DFT results

compound; symmetry; method; result
tetragonal PbSnO2; #99; rev-vdW-DF2; unit cell volume (4 atoms) 75.90 Å³
triclinic Mg4Hf2SiGeN8; #1; DFT (PBEsol); "unit cell volume 201.1 Å³; number of formula units Z 1; volume per atom 12.57 Å³"
Pb2MnO4; P-421c; DFT (PBEsol); "unit cell volume 832.7 Å³; number of formula units Z 8"
orthorhombic LuSeCl; #59; DFT-LDA; unit cell volume (6 atoms) 152.5 Å³
monoclinic Mg3LuTi2N3O3; #12; r2SCAN+D3(BJ); unit cell volume (Z = 2) 243.0 Å³
monoclinic YZr5N6; #12; r2SCAN meta-GGA; unit cell volume (24 atoms) 297.5 Å³
monoclinic NaPH2; #15; r2SCAN+rVV10; unit cell volume (16 atoms) 233.4 Å³
monoclinic CdBe2S3; #9; HSE06 hybrid DFT; "unit cell volume 416.2 Å³; number of atoms in the cell 24"
trigonal WReS2Se2; #156; PBE+D3(BJ); "unit cell volume (Z = 1) 109.8 Å³; volume per atom 18.30 Å³"
RuO2; Pa-3; RPBE; unit cell volume (12 atoms) 118.3 Å³
tetragonal RbScRu2O6; #121; SevenNet-l3i5 (machine-learned potential); "unit cell volume 240.1 Å³; number of atoms in the cell 20; volume per atom 12.01 Å³"
tetragonal GeBiSbTe4; #119; PET-MAD-S 1.6 (machine-learned potential); "unit cell volume (Z = 2) 460.8 Å³; volume per atom 32.91 Å³"
orthorhombic RhNiAl2; #65; DFT-LDA; unit cell volume (Z = 2) 98.14 Å³
orthorhombic Pt5Tl; #65; PET-OMat-S (machine-learned potential); "unit cell volume 199.7 Å³; number of atoms in the cell 12; volume per atom 16.64 Å³"
orthorhombic Ge5C3; #25; DFT (PBEsol); unit cell volume (8 atoms) 112.5 Å³
SeF6; R-3; optB86b-vdW; "unit cell volume (hexagonal axes) 292.5 Å³; number of atoms in the cell 21"